First-principles data

compound	space group	functional	remark	E$_{f}$ [eV per atom]
Ba$_{2}$Ag	I4/mmm	rev-vdW-DF2	-	-0.20
Na$_{2}$ScSbS$_{4}$	P2/m	DFT (r2SCAN)	-	-1.40
CsNa2Bi	Pmmn	DFT-PBEsol	-	-0.39
Mg$_{2}$RhO$_{2}$(BO$_{3}$)	Pbam	DFT (r2SCAN)	-	-2.38
Mo2Re2H3	Pbam	DFT (r2SCAN)	-	0.06
RuZr$_{5}$N$_{5}$	C2/m	LAK	doubtful: it includes the strain energy of another functional's geometry	-1.25
Ir$_{2}$Ni$_{4}$Al$_{2}$C	P4/mmm	DFT-PBEsol	-	-0.38
PdGeF$_{6}$	R-3m	DFT-PBEsol	-	-1.48
Ca$_{2}$ScTaO$_{6}$	P4/mmm	vdW-DF-C09	doubtful: it includes the strain energy of another functional's geometry	-3.38
ZrPd$_{6}$Au$_{2}$	C2/m	DFT-PBEsol	-	-0.43
TbRh2Ge2	I4/mmm	DFT (r2SCAN)	-	-0.97
Zn$_{4}$MnSe$_{5}$	I-4	r²SCAN+rVV10	-	-0.83
La$_{4}$CO$_{3}$	P2/c	DFT (r2SCAN)	-	-2.40
Ca2AuBi	P21/m	DFT (r2SCAN)	-	-0.97
Sc12Pt6Bi	Im-3	DFT (r2SCAN)	-	-0.91
Cu$_{2}$CdSnSeS$_{3}$	Cm	r²SCAN+rVV10	-	-0.51
TiRhCoGa	F-43m	DFT (r2SCAN)	doubtful: it includes the strain energy of another functional's geometry	-0.72
LiTlCdTe$_{2}$	C2/m	r²SCAN+rVV10	-	-0.64
Ba4S3	R-3m	r²SCAN+rVV10	-	-2.06
Cs$_{2}$InGaO$_{4}$	I-4	DFT (r2SCAN)	-	-1.82
LiVPO$_{4}$	Pnma	r²SCAN+U	-	-2.54
AuAg$_{4}$NiSn$_{2}$	Amm2	SevenNet-0 (machine-learned potential)	-	-0.01
AuTaBr$_{6}$	R-3	DFT (r2SCAN)	-	-0.88
Nb$_{2}$MoRh	P4/mmm	DFT (r2SCAN)	-	-0.28